First-principles data

* orthorhombic strontium magnesium germanide (Sr₃MgGe₂) (space group Ibam): r²SCAN shifted to the HSE06 gap refractive index n along [100] at λ = 589 nm 4.15, b-axis refractive index at 589 nm 4.18, n (E ∥ c, λ = 589 nm) 4.04
* CH3NdO7S (space group P41): r²SCAN+rVV10 shifted to the HSE06 gap n(E ⊥ c) at 589 nm 1.68, n (E ∥ c, λ = 589 nm) 1.66
* orthorhombic HfHCl₃ (space group Ima2): r²SCAN+rVV10 shifted to the HSE06 gap refractive index n along [100] at λ = 589 nm 1.77, b-axis refractive index at 589 nm 1.62, n (E ∥ c, λ = 589 nm) 1.71
* tetragonal calcium tin sulfide (Ca₄SnS₅) (space group I4): r²SCAN shifted to the HSE06 gap n(E ⊥ c) at 589 nm 2.58, n (E ∥ c, λ = 589 nm) 3.79
* orthorhombic cesium indium chloride (CsIn₂Cl₃) (space group Pmc2₁): r²SCAN+rVV10 shifted to the HSE06 gap refractive index n along [100] at λ = 589 nm 2.47, b-axis refractive index at 589 nm 2.41, n (E ∥ c, λ = 589 nm) 2.18
* monoclinic yttrium indium bromide (YInBr₆) (space group C2): r²SCAN+rVV10 shifted to the HSE06 gap refractive index at 589 nm approximately along c* 1.97, RI at 589 nm (vibration direction 3° from a) 2.01, b-axis refractive index at 589 nm 2.01
* TlPbBr2Cl (space group Cmcm): r²SCAN shifted to the HSE06 gap + spin-orbit coupling refractive index n along [100] at λ = 589 nm 2.49, b-axis refractive index at 589 nm 2.40, n (E ∥ c, λ = 589 nm) 2.31
* triclinic C₂₄H₄₀N₂O₁₂ (space group P1̄): r²SCAN+rVV10 shifted to the HSE06 gap refractive index at 589 nm for light polarized at 34° to b 1.57, refractive index at 589 nm at 40° to the c axis 1.69, RI at 589 nm (vibration direction 51° from a) 1.81
* tetragonal yttrium silver selenide (YAgSe₂) (space group P4̄2₁m): r²SCAN shifted to the HSE06 gap n(E ⊥ c) at 589 nm 3.06, n (E ∥ c, λ = 589 nm) 3.00
* triclinic Ba₂HTeO₆ (space group P1): r²SCAN shifted to the HSE06 gap refractive index at 589 nm for light polarized at 30° to b 1.82, refractive index at 589 nm at 45° to the c axis 1.83, RI at 589 nm (vibration direction 5° from a) 2.14
* orthorhombic cesium lithium rhodium oxide (Cs₂Li₂RhO₄) (space group Immm): r²SCAN shifted to the HSE06 gap refractive index n along [100] at λ = 589 nm 2.35, b-axis refractive index at 589 nm 1.99, n (E ∥ c, λ = 589 nm) 2.42
* monoclinic SrPu(PO₄)₂ (space group C2/m): r²SCAN shifted to the HSE06 gap b-axis refractive index at 589 nm 1.74, RI at 589 nm (vibration direction 22° from a) 1.75, refractive index at 589 nm at 24° to the c axis 1.80
* orthorhombic barium aluminum phosphide (Ba₃AlP₃) (space group Pnma): r²SCAN+rVV10 shifted to the HSE06 gap refractive index n along [100] at λ = 589 nm 3.32, b-axis refractive index at 589 nm 3.50, n (E ∥ c, λ = 589 nm) 3.42
* C16H12BrNO5S (space group P-1): r²SCAN+rVV10 shifted to the HSE06 gap refractive index at 589 nm at 26° to the c axis 1.74, RI at 589 nm (vibration direction 39° from a) 1.80, refractive index at 589 nm for light polarized at 10° to b 2.00
* monoclinic Y₄N₂Te₂S (space group C2/m): r²SCAN shifted to the HSE06 gap b-axis refractive index at 589 nm 2.42, refractive index at 589 nm approximately along c* 2.93, RI at 589 nm (vibration direction 6° from a) 3.11
* monoclinic rubidium cadmium titanium chloride (RbCdTiCl₆) (space group Cc): r²SCAN+U+rVV10 shifted to the HSE06 gap refractive index at 589 nm at 15° to the c axis 1.73, b-axis refractive index at 589 nm 1.76, RI at 589 nm (vibration direction 15° from a) 1.77
* monoclinic Sr₄P₂BrCl (space group P2/m): r²SCAN+rVV10 shifted to the HSE06 gap index of refraction at 589 nm for light polarized perpendicular to the ab-plane 2.45, refractive index n along [100] at λ = 589 nm 2.56, b-axis refractive index at 589 nm 2.56
* orthorhombic cesium erbium cadmium selenide (CsErCdSe₃) (space group Cmcm): r²SCAN+rVV10 shifted to the HSE06 gap refractive index n along [100] at λ = 589 nm 2.48, b-axis refractive index at 589 nm 2.35, n (E ∥ c, λ = 589 nm) 2.52
* orthorhombic potassium copper protactinium selenide (KCuPaSe₃) (space group Cmcm): r²SCAN+rVV10 shifted to the HSE06 gap refractive index n along [100] at λ = 589 nm 2.67, b-axis refractive index at 589 nm 2.35, n (E ∥ c, λ = 589 nm) 2.74
* monoclinic barium titanium vanadium oxide (BaTiV₂O₈) (space group C2/m): r²SCAN shifted to the HSE06 gap RI at 589 nm (vibration direction 16° from a) 2.09, b-axis refractive index at 589 nm 2.11, refractive index at 589 nm at 20° to the c axis 2.13
* orthorhombic sodium calcium gallium fluoride (NaCa₂GaF₈) (space group Cmmm): r²SCAN shifted to the HSE06 gap refractive index n along [100] at λ = 589 nm 1.40, b-axis refractive index at 589 nm 1.40, n (E ∥ c, λ = 589 nm) 1.42
* trigonal P₂TeO₆F₂ (space group P3̄): r²SCAN+rVV10 shifted to the HSE06 gap n(E ⊥ c) at 589 nm 1.83, n (E ∥ c, λ = 589 nm) 1.76
* Ca5AgCl12 (space group C2/m): r²SCAN+rVV10 shifted to the HSE06 gap refractive index at 589 nm at 32° to the c axis 1.71, RI at 589 nm (vibration direction 45° from a) 1.89, b-axis refractive index at 589 nm 2.07
* BaHfS3 (space group P4/mbm): r²SCAN shifted to the HSE06 gap n(E ⊥ c) at 589 nm 3.24, n (E ∥ c, λ = 589 nm) 3.19
* K2MgSnSe4 (space group I-42m): r²SCAN+rVV10 shifted to the HSE06 gap n(E ⊥ c) at 589 nm 2.36, n (E ∥ c, λ = 589 nm) 2.56
* K3La2CeTe6 (space group C2/m): r²SCAN+rVV10 shifted to the HSE06 gap index of refraction at 589 nm for light polarized perpendicular to the ab-plane 2.26, b-axis refractive index at 589 nm 2.42, refractive index n along [100] at λ = 589 nm 2.42
* AtCl3 (space group Cmc21): r²SCAN+rVV10 shifted to the HSE06 gap refractive index n along [100] at λ = 589 nm 1.75, b-axis refractive index at 589 nm 2.61, n (E ∥ c, λ = 589 nm) 2.67
* triclinic K₄U₅O₁₅(TeO₃)₂ (space group P1̄): r²SCAN shifted to the HSE06 gap + spin-orbit coupling refractive index at 589 nm for light polarized at 38° to b 1.90, refractive index at 589 nm for light polarized at 52° to b 1.93, RI at 589 nm (vibration direction 32° from a) 1.97
* monoclinic lanthanum rhodium oxide (La₄Rh₄O₁₁) (space group Pm): r²SCAN shifted to the HSE06 gap b-axis refractive index at 589 nm 2.23, refractive index at 589 nm at 36° to the c axis 3.18, RI at 589 nm (vibration direction 36° from a) 3.31
* rhombohedral sodium scandium indium sulfide (Na₄ScIn₃S₈) (space group R3̄m): r²SCAN shifted to the HSE06 gap n(E ⊥ c) at 589 nm 2.54, n (E ∥ c, λ = 589 nm) 2.36
* orthorhombic francium cobalt oxide (Fr₂CoO₃) (space group Cmcm): r²SCAN+U shifted to the HSE06 gap refractive index n along [100] at λ = 589 nm 2.09, b-axis refractive index at 589 nm 2.05, n (E ∥ c, λ = 589 nm) 2.06
* Ca7SnN6 (space group Ibam): r²SCAN shifted to the HSE06 gap refractive index n along [100] at λ = 589 nm 2.61, b-axis refractive index at 589 nm 2.54, n (E ∥ c, λ = 589 nm) 2.48